First-principles data

Formula & Symmetry & Functional & Result \\
\hline
C12H18N4Se2 & C2/c & r²SCAN+rVV10 & conduction-band effective mass at 16° from the a axis 1.4 mₑ; effective mass of electrons at an angle of 16° to the normal of the ab plane 2.9 mₑ; conduction-band effective mass along b 3.9 mₑ \\
IrInH6 & C2 & r²SCAN+rVV10 & conduction-band effective mass along b 0.43 mₑ; effective mass of electrons at an angle of 8° to the normal of the ab plane 0.71 mₑ; conduction-band effective mass at 8° from the a axis 2.6 mₑ \\
RbIF8 & P4/nmm & DFT (r2SCAN) & m_e* (∥ ab) 1.2 mₑ; electron effective mass along c 1.4 mₑ \\
AlSiTe & R-3m & r²SCAN+rVV10 & m_e* (∥ ab) 0.66 mₑ; electron effective mass along c 0.78 mₑ \\
trilithium tantalate (Li3TaO4) & I4/mmm & DFT (r2SCAN) & m_e* (∥ ab) 0.35 mₑ; electron effective mass along c 28 mₑ \\
K2Mg(CO3)2 & R-3m & DFT (r2SCAN) & m_e* (∥ ab) 1.1 mₑ; electron effective mass along c 1.4 mₑ \\
Rb6Br2Cl3F & C2/m & r²SCAN+rVV10 & effective mass of electrons at an angle of 12° to the normal of the ab plane 0.43 mₑ; conduction-band effective mass along b 0.44 mₑ; conduction-band effective mass at 12° from the a axis 0.45 mₑ \\
Rb3GaS3 & C2/m & r²SCAN+rVV10 & electron m* at 14° relative to [101] 0.32 mₑ; conduction-band effective mass along b 0.34 mₑ; electron m* at 7° relative to [10−1] 0.39 mₑ \\
AuCu3S2 & R-3m & DFT (r2SCAN) & m_e* (∥ ab) 0.29 mₑ; electron effective mass along c 0.28 mₑ \\
ThCsTe2Br & P2_1/m & r²SCAN+rVV10 & conduction-band effective mass along b 0.39 mₑ; electron effective mass along c 1.1 mₑ \\
BaP3 & C2/m & DFT (r2SCAN) & conduction-band effective mass along b 0.20 mₑ; conduction-band effective mass at 5° from the c axis 0.27 mₑ; electron effective mass m* along a direction tilted 5° from the reciprocal axis a* 0.43 mₑ \\
C8H5MnO3 & P2_1/c & r²SCAN+rVV10 & conduction-band effective mass along b 4.0 mₑ; electron effective mass along c 19 mₑ; electron effective mass perpendicular to the bc plane 48 mₑ \\
InCa2Cs2Cl7 & I4/mmm & r²SCAN+rVV10 & m_e* (∥ ab) 0.94 mₑ; electron effective mass along c 3.1 mₑ \\
TmTb3Li4Se8 & R-3m & DFT (r2SCAN) & m_e* (∥ ab) 0.47 mₑ; electron effective mass along c 0.60 mₑ \\
UAgSr2S5 & Cmc2_1 & r²SCAN+rVV10 & conduction-band effective mass along a 6.4 mₑ; electron effective mass along c 7.5 mₑ \\
Sn(NH3)2F4 & P21/c & r²SCAN+rVV10 & conduction-band effective mass along b 0.52 mₑ; electron m* at 4° relative to [10−1] 0.59 mₑ; electron m* at 27° relative to [101] 0.60 mₑ \\
CdKSbCl6 & P312 & r²SCAN+rVV10 & m_e* (∥ ab) 1.4 mₑ; electron effective mass along c 1.3 mₑ \\
LuLiK2Sb2 & Ibam & r²SCAN+rVV10 & electron effective mass along c 0.56 mₑ; conduction-band effective mass along a 2.1 mₑ; conduction-band effective mass along b 4.6 mₑ \\
AuInI4 & I-4 & r²SCAN+rVV10 & m_e* (∥ ab) 0.35 mₑ; electron effective mass along c 0.52 mₑ \\
CrZnBi2O6 & Cm & r²SCAN+U & conduction-band effective mass along b 4.2 mₑ; effective mass of electrons at an angle of 4° to the normal of the ab plane 6.6 mₑ \\
Tl2YInCl6 & R3 & r²SCAN+rVV10 & m_e* (∥ ab) 4.2 mₑ; electron effective mass along c 0.59 mₑ \\
CsK2GaBr4 & Cmcm & r²SCAN+rVV10 & conduction-band effective mass along a 0.93 mₑ; conduction-band effective mass along b 2.8 mₑ; electron effective mass along c 4.0 mₑ \\
Ti2CuLa5O7S5 & Pnma & DFT (r2SCAN) & conduction-band effective mass along b 1.1 mₑ \\
Ga2Ca2Se2S3 & P-3m1 & r²SCAN+rVV10 & m_e* (∥ ab) 0.14 mₑ; electron effective mass along c 0.60 mₑ \\
LiNH3At & P2_1 & r²SCAN+rVV10 & out-of-plane (⊥ ab) electron effective mass m* 0.30 mₑ; conduction-band effective mass along a 0.32 mₑ; conduction-band effective mass along b 0.33 mₑ \\
C13H8ClNO4 & Cc & r²SCAN+rVV10 & effective mass of electrons at an angle of 4° to the normal of the ab plane 3.0 mₑ; conduction-band effective mass along b 19 mₑ; conduction-band effective mass at 4° from the a axis 33 mₑ \\
LiTl3Zr3S8 & R-3m & DFT (r2SCAN) & m_e* (∥ ab) 0.68 mₑ; electron effective mass along c 2.1 mₑ \\
BaVO2(PO4) & P21/c & DFT (r2SCAN) & conduction-band effective mass along b 10 mₑ; electron effective mass m* along a direction tilted 38° from the reciprocal axis a* 11 mₑ; conduction-band effective mass at 38° from the c axis 22 mₑ \\
U2CrSrN5 & Immm & DFT (r2SCAN) & electron effective mass along c 1.6 mₑ; conduction-band effective mass along b 3.5 mₑ; conduction-band effective mass along a 8.6 mₑ \\
MoKCsO4 & P2_1/m & DFT (r2SCAN) & conduction-band effective mass at 20° from the c axis 3.1 mₑ; conduction-band effective mass along b 3.9 mₑ; electron effective mass m* along a direction tilted 20° from the reciprocal axis a* 5.6 mₑ \\
SnK2Te3O12 & R-3m & DFT (r2SCAN) & m_e* (∥ ab) 0.33 mₑ; electron effective mass along c 0.31 mₑ \\
Ti3ZnLa2O10 & I-4m2 & DFT (r2SCAN) & m_e* (∥ ab) 0.44 mₑ \\